First-principles data

LiCu2F6 [C2, #5] / r2SCAN meta-GGA / calculated min. direct gap: 0.36 eV
Tl3FeF6 [Fm-3m] / r2SCAN+U / calculated min. direct gap: 2.68 eV
marcasite-type OsP2 [Pnnm] / DFT (PBEsol) / lowest optical phonon frequency at Γ (imaginary shown as negative): 155.6 1/cm / κl,avg (300 K): 43.99 W m⁻¹ K⁻¹ / Tr(κL)/3 at room temperature with zero isotopic mass variance: 44.94 W m⁻¹ K⁻¹
BaGeB2O6 [P1, #1] / DFT (PBE) / calculated min. direct gap: 4.40 eV
ZnTe [F-43m] / PBE+D3(BJ) / CBM effective mass: 0.08 mₑ; vs experimental value: electron mass = 0.122 m_e (cubic)
NaZnSb [P63mc] / DFT (PBE) / density: 4.33 g/cc / E_compound − E_competing phases: 8 meV atom⁻¹ / energy of cohesion: 1.94 eV/atom
(001)-oriented BiS2 surface [C2/m, #12], t_film = 13.2 Å / DFT-LDA (remark: doubtful: it includes the strain energy of another functional's geometry) / surface energy: 0.38 J/m2
In2AlP2Sb [I-4m2, #119] / PET-MAD-S 1.6 (machine-learned potential) / lowest optical phonon frequency at Γ (imaginary shown as negative): 47.42 1/cm